orthorhombic GdSeAt (Pmmn) was studied in r2SCAN+rVV10 shifted to the HSE06 gap, where its onset of direct absorption at 1 per μm equals 3.05 eV, its theoretical onset above band gap equals 0.25 eV, its onset of direct absorption at 10 per μm equals 3.23 eV, its direct absorption at 589 nm equals 0.00 per μm and its efficiency of an ideal solar cell 0.5 μm thick by direct absorption equals 4.1 %.

monoclinic KHIF (Cm) was studied in HSE06, where its theoretical least direct gap equals 5.27 eV, its theoretical band gap with spin-orbit coupling equals 4.95 eV and its theoretical least direct gap with spin-orbit coupling equals 4.95 eV.

Within r2SCAN, rhombohedral Sc6Mo7 (R-3m) is found to have a states at the Fermi level per eV per atom of its element (Sc 3d) of 1.14 and a states at the Fermi level per eV per atom of its element (Mo 4d) of 0.88.

Within r2SCAN with spin–orbit coupling, orthorhombic MoCo2Zn2 (Cmmm) is found to have a magnetic anisotropy constant of 0.53 MJ/m³ and a magnetic anisotropy energy of 0.11 meV per magnetic atom.